DFT results

Compound  Space group  System  Method  Remark  Formation energy with Fermi level in mid gap [eV]
Al2SiTe  I-42d  Mg on Al's site, in the growth that favours it most  r2SCAN+rVV10 with HSE06 band edges  further charges may be stable  1.57
tetragonal strontium titanium nitride SrTiN2  P4/nmm, tetragonal  vacancy on the Sr sublattice (V_Sr), in the growth that favours it most  r2SCAN with HSE06 band edges  further charges may be stable  3.67
monoclinic Ag2CdSiSe2S2  C2, monoclinic  Al replacing Si (Al_Si), in the growth that favours it most  r2SCAN with HSE06 band edges  -  0.28
monoclinic pentacene  P21, monoclinic  P replacing C (P_C), site 2a at 0.4 0.46 0.58, in equilibrium with the phases into which the crystal would decompose  r2SCAN+rVV10 with HSE06 band edges  -  1.74
triclinic SrSc2(SeO3)4  P-1, triclinic  Cl replacing O (Cl_O), site 2i at 0.15 0.65 0.9, in the growth that favours it most  r2SCAN with HSE06 band edges  -  1.99
rhombohedral silver bismuth selenide  R-3m, rhombohedral  Bi on the Ag site (Bi_Ag), in the growth that favours it most  r2SCAN with HSE06 band edges  further charges may be stable  0.29
epsilon-InSe  P-6m2  In vacancy, site 2h at 1/3 2/3 0.42, in the growth that favours it most  r2SCAN+rVV10 with HSE06 band edges  further charges may be stable  1.72
monoclinic Dy2OS2  P21/c, monoclinic  N replacing O (N_O), in the growth that favours it most  r2SCAN with HSE06 band edges  -  0.68
CdZn4O5  I-4m2  Dy on Cd's site, in the growth that favours it most  r2SCAN with HSE06 band edges  -  -0.37
monoclinic NaPbB5O9  P21/c, monoclinic  vacancy on the B sublattice (V_B), site 4e at 0.41 0.56 0.13, in the growth that favours it most  r2SCAN with HSE06 band edges  -  3.08
monoclinic Hf3O3N2  Cm, monoclinic  native N interstitial (N_i), in the growth that favours it most  r2SCAN with HSE06 band edges  -  3.00
tetragonal copper selenophosphate  I-42m, tetragonal  N replacing Se (N_Se), in the growth that favours it most  r2SCAN with HSE06 band edges  -  1.78
AgInGeTe4  I-4  Ge on In's site, in the growth that favours it most  r2SCAN+rVV10 with HSE06 band edges  -  0.32
antiferrodistortive strontium titanium oxide  -  Ce replacing Sr (Ce_Sr), in the growth that favours it most  r2SCAN with HSE06 band edges  further charges may be stable; By its imaginary polar vibration the perfect crystal would distort at 0 K, and these numbers are for the undistorted form  -2.04
hexagonal Ba3Te2O9  P63/mmc, hexagonal  F replacing O (F_O), site 12k at 0.16 0.33 0.09, in the growth that favours it most  r2SCAN with HSE06 band edges  -  0.86
monoclinic C7H7LiO4  P21/c, monoclinic  S replacing O (S_O), site 4e at 0.24 0.05 0.25, in equilibrium with the phases into which the crystal would decompose  r2SCAN+rVV10 with HSE06 band edges  further charges may be stable  0.36
orthorhombic yttrium zinc sulfide Y2ZnS4  Pnma, orthorhombic  Zn on the Y site (Zn_Y), site 4a at 0 0 0, in the growth that favours it most  r2SCAN with HSE06 band edges  -  0.96
orthorhombic potassium metatitanate  Cmcm, orthorhombic  native O interstitial (O_i), in the growth that favours it most  r2SCAN with HSE06 band edges  further charges may be stable  1.46
monoclinic Ag4P2S7  C2/c, monoclinic  Li replacing Ag (Li_Ag), site 8f at 0.24 0.21 0.66, in the growth that favours it most  r2SCAN with HSE06 band edges  -  0.07
NaLiB2N2H10  P-1  C on N's site, site 2i at 0.49 0.22 0.12, in equilibrium with the phases into which the crystal would decompose  r2SCAN with HSE06 band edges  -  2.13
triclinic copper zinc indium sulfide CuZn3InS5  P1, triclinic  H interstitial defect (H_i), in the growth that favours it most  r2SCAN with HSE06 band edges  -  1.50
beta-pearl ash  C2/c, monoclinic  Ag replacing K (Ag_K), site 4e at 0 0.33 0.25, in the growth that favours it most  r2SCAN with HSE06 band edges  -  0.49
rhombohedral potassium zinc arsenide K4ZnAs2  R-3m, rhombohedral  Al replacing Zn (Al_Zn), in the growth that favours it most  r2SCAN+rVV10 with HSE06 band edges  further charges may be stable  0.58
monoclinic Cu2CdGeSeS3  Cm, monoclinic  vacancy on the Cu sublattice (V_Cu), in the growth that favours it most  r2SCAN with HSE06 band edges  -  0.23
hexagonal barium telluride  P63/mmc, hexagonal  O replacing Te (O_Te), in the growth that favours it most  r2SCAN+rVV10 with HSE06 band edges  -  1.81
tetragonal Al2AsP  P-4m2, tetragonal  Mg replacing Al (Mg_Al), in the growth that favours it most  r2SCAN with HSE06 band edges  further charges may be stable  0.77
ZrCoBi  F-43m  O on Bi's site, in the growth that favours it most  r2SCAN with HSE06 band edges  -  5.71
Sr5P8  C2/m  interstitial H, in the growth that favours it most  r2SCAN+rVV10 with HSE06 band edges  -  1.05
monoclinic NaNO  P21/c, monoclinic  F replacing O (F_O), site 4e at 0.03 0.15 0.86, in equilibrium with the phases into which the crystal would decompose  r2SCAN with HSE06 band edges  -  1.78
tetragonal magnesium cadmium zinc sulfide Mg2CdZnS4  I-42m, tetragonal  Cd on the Zn site (Cd_Zn), in the growth that favours it most  r2SCAN with HSE06 band edges  -  0.06
hexagonal gallium iodate  P63, hexagonal  H interstitial defect (H_i), in equilibrium with the phases into which the crystal would decompose  r2SCAN with HSE06 band edges  -  0.78
barylite-1O (BaBe2Si2O7)  -  P replacing Si (P_Si), in the growth that favours it most  r2SCAN with HSE06 band edges  further charges may be stable  0.17